Computed values

Br4 Cs1 Mo1 in P2<sub>1</sub>/c, No. 14, temperature: 200 by DFT (r2SCAN) (remark: without scattering by spins) => highest principal lattice thermal conductivity (LTC) at 200 K from an r2SCAN phonon BTE calculation 0.44 W m⁻¹ K⁻¹, isotopically pure average lattice thermal conductivity at 200 K (r2SCAN, BTE) 0.30 W m⁻¹ K⁻¹, κ<sub>lat</sub> along the a axis at 200 K from the phonon Boltzmann equation in r2SCAN 0.22 W m⁻¹ K⁻¹, lattice thermal cond. κ<sub>latt</sub> ∥ b (T = 200 K, r2SCAN, Boltzmann eq.) 0.44 W m⁻¹ K⁻¹, r2SCAN BTE lattice thermal conductivity along c at 200 K 0.20 W m⁻¹ K⁻¹